{"formula": "SrPd6Ga4", "sg": "P-6m2", "xc": "r2SCAN meta-GGA", "energy above the convex hull [meV atom⁻¹]": 0.0, "crystal binding energy relative to isolated atoms [eV/atom]": 4.18, "DOS(EF) [per eV per atom]": 0.38, "unrenormalised electronic heat capacity coefficient [mJ/(mol K²)]": 9.8, "ρ [g/cm^3]": 9.09}